Simulation summary

formula; space group; method; remark; magnetic moment per formula unit [μB]
K3AuS2; #167; r2SCAN+rVV10; -; 0.00
CuSCN; #186; r2SCAN; -; 0.00
Mn4GaC2As; P-6m2; r2SCAN; other calculations of this phase find no net moment; 8.43
Li5Ir2Sn; #224; r2SCAN; -; 0.00
LaMn2; #227; mBEEF; not the ground state; 6.64
KSnBi; #186; r2SCAN+rVV10; -; 0.00
full-Heusler Ru2VSi; -; r2SCAN; the magnetic order is undecided; 0.00
La4Bi2MgO4; Cmce; r2SCAN; -; 0.00
FeO; #119; MS2; -; 0.00
AgPbF7; P-1; HSE06; -; 0.00
CsF; P63/mmc; r2SCANh; -; 0.00
Mn2FeAu2; #139; r2SCAN; -; 0.00
CrFePd8Au2; #69; BLYP; not the ground state; 6.95
Ni5Pb; #65; HSE06; "doubtful: it relaxed to a cell whose proportions differ from the given one's by over 8%; another spin order may be lower"; 3.95
Li7BiSe2; #72; r2SCANh; -; 0.00
K2LuZn3Ge3; P3m1; PBEsol; -; 0.00
Mn3Ge; R-3m; SOGGA11; another spin order may be lower; 5.25
Co3Ni; #166; OFR2; -; 5.69
ZnAlAsS; #160; r2SCAN; -; 0.00
MnFe5PtNi; #38; r2SCAN; another spin order may be lower; 18.97
Dy3Cu3Sb4; #220; PBE; 4f moments left out; 0.00
Y3Ni2Zn9; #71; r2SCAN+rVV10; -; 0.00
Pa2SnO6; #63; r2SCAN; -; 0.00
PdInSb; #131; r2SCAN; -; 0.00